Computed values

CsK2TcO4 (I-42m)
functional: r²SCAN
electron band mass: 1.80 m₀

monoclinic K4CdO3 (Cc)
functional: r²SCAN
electron band mass: 0.50 m₀

cubic PbZrF6 (lead hexafluorozirconate) (Fm-3m)
functional: r²SCAN
electron band mass: 1.50 m₀

orthorhombic CsNiTiOF5 (Imma)
functional: r2SCAN+U
electron band mass: 2.00 m₀

TlAgSe (Pnma)
functional: r²SCAN
electron band mass: 0.28 m₀

tetragonal CsPb (I4_1/acd)
functional: r²SCAN
electron band mass: 0.39 m₀

triclinic FeMo3S4 (P-1)
functional: r²SCAN
electron band mass: 5.10 m₀

monoclinic Cs2PuAs2O6 (C2/m)
functional: r2SCAN+rVV10
electron band mass: 8.00 m₀